Computed values

We ran r²SCAN on La₃Cu₁₁ (#71) and found that its heat of formation is -0.13 eV atom⁻¹. We ran PBE on α-ZrSi and found that its heat of formation is -0.94 eV atom⁻¹. In experiments on it, the formation enthalpy is -37 kcal/mol (FeB type, 298 K). When Nb4CN3 (Pm-3m) is calculated with r²SCAN, the heat of formation is -0.99 eV atom⁻¹. We ran r2SCAN+D4 on L12 Mn₃Ir (#221) and found that its heat of formation is -0.37 eV atom⁻¹.